- BeAs2 (C2/c), holes: HSE06 with spin–orbit coupling highest power factor over relaxation time (300 K) 8.5 ×10¹⁰ W/(m K² s), highest power factor over relaxation time (600 K) 28 ×10¹⁰ W/(m K² s), highest power factor over relaxation time (900 K) 52 ×10¹⁰ W/(m K² s)
- BaSi$_{2}$O$_{2}$N$_{2}$ (#60), $\mathrm{v_{Si}}$: HSE06 transition level above valence band (+1/0) 1.65 eV, transition level below conduction band (+1/0) 2.78 eV, transition level above valence band (0/-1) 2.87 eV, transition level below conduction band (0/-1) 1.57 eV, transition level above valence band (-1/-2) 3.02 eV, transition level below conduction band (-1/-2) 1.41 eV
- VRu2Ga (Fm-3m), (110) surface, 8.4 Å film: optB88-vdW density of states within about 0.2 eV of the Fermi level 0.680 states/eV per atom
- CaLaAsTe (#160), neutral $\mathrm{v_{Te}}$, μ_Te at the Te-rich limit: r²SCAN+rVV10 defect formation energy 4.14 eV
- KAlF$_{4}$ (#123): r2SCAN mean Bader charge (K) 0.92 e, mean Bader charge (Al) 2.65 e, mean Bader charge (F) -0.89 e
- Sc$_{4}$C$_{2}$F (#166): r2SCAN plasma frequency 2.33 eV, rms Fermi velocity 2.52 ×10⁵ m/s, resistivity times mean free path 24.0 ×10⁻¹⁶ Ω m², lowest plasma frequency 0.98 eV, highest plasma frequency 2.76 eV, resistivity times mean free path along best axis 17.1 ×10⁻¹⁶ Ω m²
- Sc$_{2}$Co$_{2}$Si (#71): r²SCAN with spin–orbit coupling orbital moments (spins along b, Co) 0.048 μB
- AgVAsO$_{6}$ (#15): r2SCAN highest phonon frequency 744 cm-1, mean phonon frequency 395 cm-1, Debye temperature of the mean phonon frequency 757 K, widest phonon gap 25 cm-1, zero point energy 73.4 meV/atom, isochoric specific heat at 298 K 0.494 J/(g K)